First-principles data

ilmenite-type manganese metastannate | the RPA on formation and cohesion (on r2SCAN's orbitals) | RPA atomization energy per atom: 4.60 eV per atom
Ta3Nb2Au in P4/mmm | r2SCAN meta-GGA | Drude plasma energy ħΩ_p: 5.18 eV | root mean square (RMS) electron velocity on the Fermi surface: 4.78 ×10⁵ m/s | figure of merit ρ0λ: 9.31 ×10⁻¹⁶ Ω m² | lowest Drude plasma frequency: 3.63 eV | largest principal plasma frequency: 5.80 eV | resistivity × MFP along the best axis: 7.53 ×10⁻¹⁶ Ω m²
yavapaiite-type BaGe(PO4)2 in C2/m, (100) surface, ending in O over O and P | r2SCAN meta-GGA | displacement of surface oxygen atoms away from the middle of the slab: 0.11 Å
GePRu2 in P21/m, (011) facet | r2SCAN meta-GGA | work function: 4.78 eV
Bi2CdCs2Sr in P-4m2, in the unit cell of Cs2SrMgBi2 | HSE12 | lowest zone-center optical phonon frequency (negative if imaginary): 38.46 cm⁻¹
CaGeO5Zr in P-1, negative charge carriers (e⁻) | r2SCAN + SOC | absolute Seebeck coefficient S(T = 300 K) at doping level N = 1e+18 cm⁻³: -421 μV K⁻¹ | absolute Seebeck coefficient S(T = 300 K) at doping level N = 1e+19 cm⁻³: -229 μV K⁻¹ | absolute Seebeck coefficient S(T = 300 K) at doping level N = 1e+20 cm⁻³: -79 μV K⁻¹ | absolute Seebeck coefficient S(T = 300 K) at doping level N = 1e+21 cm⁻³: -20 μV K⁻¹
CaCuNi2 in R-3m | r2SCAN meta-GGA | real part of the relative permittivity at 633 nm: -6.7 | imaginary part of the dielectric function at 633 nm: 18
Cr2FeIrN in Pmm2 | r2SCAN meta-GGA | Cr–N nearest-neighbor distance: 1.94 Å | Fe–N nearest-neighbor distance: 1.94 Å | Fe–Ir nearest-neighbor distance: 2.63 Å
CuNiRhSc in Pmmm | r2SCAN meta-GGA | C44: 99.0 GPa | C55: 96.3 GPa | C66: 83.7 GPa
Al3Dy in R-3m | r2SCAN meta-GGA | real part of the relative permittivity at 633 nm: 2.7 | imaginary part of the dielectric function at 633 nm: 28
Bi2Hf6Pd in P-62m | r2SCAN meta-GGA | N(EF) including spin-orbit coupling: 0.53 per eV per atom
magnesium tantalate (MgTa2O6) in Pbcn, oxygen-site chlorine, 8d site (0.08, 0.12, 0.59) | r2SCAN with HSE06 band edges (remark: further charges may be stable) | no-phonon line energy for hole trapping by the defect in charge state 0: 4.23 eV | reorganisation energy λ for hole capture by a centre of charge 0: 1.14 eV | mean phonon energy ħω for hole capture at q = 0: 70 meV | lower bound on the HR factor for hole capture at charge 0: 16.3 | classical barrier for nonradiative hole capture in charge state 0: 2.10 eV | emission maximum assuming radiative hole capture by a center of charge 0: 3.09 eV
SnSrTe2 in P4/mmm, negative charge carriers (e⁻) | HSE06 + SOC | absolute Seebeck coefficient S(T = 600 K) at doping level N = 1e+18 cm⁻³: -397 μV K⁻¹ | absolute Seebeck coefficient S(T = 600 K) at doping level N = 1e+19 cm⁻³: -226 μV K⁻¹ | absolute Seebeck coefficient S(T = 600 K) at doping level N = 1e+20 cm⁻³: -128 μV K⁻¹
As2LaPt2 in P4/nmm | r2SCAN meta-GGA | mean La Bader volume: 21.1 Å3 | mean Pt Bader volume: 21.4 Å3 | mean As Bader volume: 17.5 Å3
As4CdMgSn2 in I-4 | r2SCAN + SOC (remark: The undoped crystal's own electrons and holes change the coefficient by 10 μV/K or more up to 10¹⁸ per cm³ at 600 K and up to 10¹⁹ at 900 K, and the second set's often at heavier doping and lower temperature too. Those values, of which some even have their sign reversed, hang on the gap, and on giving electrons and holes the same relaxation time. r2SCAN usually makes a gap too narrow. HSE06 gives these bands a gap of 0.80 eV) | intrinsic conductivity normalised by the relaxation time τ at 300 K: 6.5e-05 ×10¹⁸ per Ω m s | intrinsic conductivity normalised by the relaxation time τ at 600 K: 0.025 ×10¹⁸ per Ω m s | intrinsic conductivity normalised by the relaxation time τ at 900 K: 0.23 ×10¹⁸ per Ω m s
amorphous 29.2Al2O3·24.6La2O3·46.2HfO2 | r2SCAN+rVV10 (remark: a learned potential made the glass; this method failed its lab check; its conductivities tend to be low) | κ at 300 K in the Allen-Feldman model: 0.769 W/(m K) | thermal diffusivity κ/(ρc) at 300 K: 0.334 mm²/s
F7Gd2Na in R-3m | r2SCAN meta-GGA | energy difference from the first conduction band to the next with the same spin: 0.00 eV | hole effective mass: 13 m_0 | hole density-of-states effective mass: 19 m_0 | effective density of states in the valence band at 300 K: 2.1e+21 per cm³ | separation of the two highest valence bands in the VBM spin channel: 0.22 eV
BiO4Ru in C2, (110) facet | r2SCAN+rVV10 | γ_surf: 0.85 J/m²
GaMnS7Sm3 in P63 | r2SCAN and HSE06 | frequency of the highest polar LO mode: 398 cm⁻¹
AsCaP2 in P-1, at a temperature of 600 K | r2SCAN meta-GGA | third-order anharmonic force in classically sampled thermal configurations as a percent of the harmonic force: 25 | percent 4-phonon contribution to τ⁻¹ of heat-carrying phonons: 12 | percent of lattice heat conduction due to interband phonon tunneling: 8
Ca2O5SnZn in Cmc21, at a temperature of 300 K | r2SCAN meta-GGA | median heat-carrier MFP: 11 nm | median heat-carrier speed: 2.7 km s⁻¹ | median phonon lifetime (heat-carrying modes): 3.7 ps
In2AlGaS4 in P1 | PET-OMat-S (machine-learned potential) (remark: without LO-TO splitting) | highest optical phonon frequency at Γ: 450 cm⁻¹
Na6TiBr8 in R-3m | r2SCAN+U+rVV10 | average partial charge on sodium by Bader partitioning: 0.87 e | average partial charge on titanium by Bader partitioning: 1.46 e | average partial charge on bromine by Bader partitioning: -0.84 e
Zn3BeTe4 in P-43m, (110) surface | r2SCAN+rVV10 | semilocal ionisation potential IP = E_vac − EV: 5.40 eV | surface electron affinity χ from a semilocal functional: 3.12 eV
AsGeSe in Pnna, missing arsenic atom | HSE06 hybrid DFT | (+1/+2) defect level above the top of the valence band: 0.20 eV | (+1/+2) defect level below the bottom of the conduction band: 2.11 eV | (0/+1) defect level above the top of the valence band: 0.91 eV | (0/+1) defect level below the bottom of the conduction band: 1.40 eV | (-1/0) defect level above the top of the valence band: 1.00 eV | (-1/0) defect level below the bottom of the conduction band: 1.30 eV
C22H12Br4FeO2S16 in P1 | r2SCAN+rVV10 | mean atomic volume: 15.6 A^3/atom
AuCaNiSi2 in I-4m2 | r2SCAN meta-GGA (remark: without LO-TO splitting) | highest optical phonon frequency at Γ: 400 cm⁻¹
β-gallium(III) oxide, indium–zirconium defect pair (In_Ga–Zr_Ga) | HSE06 hybrid DFT | total magnetisation (charge state +1): 0 μB
C8HN4O2Rb in P21/c | r2SCAN+rVV10 | N 2p orbital occupancy per atom: 3.6 | centre of gravity of the occupied N 2p states with respect to the top of the valence band: -4.02 eV | H 1s orbital occupancy per atom: 0.5 | centre of gravity of the occupied H 1s states with respect to the top of the valence band: -8.74 eV
Co2Ir in Cm | r2SCAN meta-GGA | theoretical density: 14.09 g cm⁻³ | crystal binding energy relative to isolated atoms: 5.50 eV per atom | N(EF): 0.78 per eV per atom
La2Zn2O5 in Pnma, (010) surface, ending in half a plane of O over Zn, from the bulk band edges | r2SCAN meta-GGA | surface electron affinity: 2.18 eV
Ca2MgMnSe4 in P2/m | r2SCAN meta-GGA | u_rms(Ca) along a at 298 K: 0.100 Å | RMS atomic displacement (Ca, b axis, 298 K): 0.094 Å | root-mean-square displacement of calcium along the c axis at 298 K: 0.095 Å | u_rms(Mg) along a at 298 K: 0.111 Å | RMS atomic displacement (Mg, b axis, 298 K): 0.111 Å | root-mean-square displacement of magnesium along the c axis at 298 K: 0.113 Å